{"formula": "TiWCo4", "sg": "F-43m", "xc": "DFT-PBE", "magnetic moment per formula unit [μB]": 1.59}
{"formula": "FeNbTe2", "sg": "Pmna", "xc": "r2SCAN+rVV10", "remark": "the magnetic order is undecided", "net magnetic moment [μB/formula unit]": 2.07}
{"formula": "CsCuBrF2", "sg": "Cmcm", "xc": "r2SCAN+U", "net magnetic moment [μB/formula unit]": 0.00}
{"formula": "Tl2SiF6", "sg": "Fm-3m", "xc": "r2SCAN0", "net moment per formula unit [μB]": 0.00}
{"formula": "RbCuVO4", "sg": "P31c", "xc": "DFT-r2SCAN", "remark": "another spin order may be lower", "total magnetic moment per formula unit [μB]": 1.00}
{"formula": "ZnPS3", "sg": "P42", "xc": "DFT-r2SCAN", "magnetic moment per formula unit [μB]": 0.00}
{"formula": "IrCo2Ni", "sg": "P-6m2", "xc": "DFT-r2SCAN", "remark": "another spin order may be lower", "total spin moment per formula unit [μB]": 5.25}
{"formula": "YFe4B", "sg": "P6/mmm", "xc": "DFT-r2SCAN", "total spin moment [μB/formula unit]": 8.39}
{"formula": "LaI3", "sg": "Pmmn", "xc": "DFT-r2SCAN", "net magnetic moment [μB per formula unit]": 0.00}
{"formula": "HfMn6Sn6", "sg": "P6/mmm", "xc": "DFT-r2SCAN", "magnetic moment [μB/formula unit]": 0.00}
{"formula": "KCuNiF6", "sg": "P4/nmm", "xc": "r2SCAN+U", "magnetic moment [μB per formula unit]": 0.00}
{"formula": "YAgMnO4", "sg": "Pbcm", "xc": "PBE+U", "remark": "another spin order may be lower", "magnetic moment [μB/formula unit]": 3.00}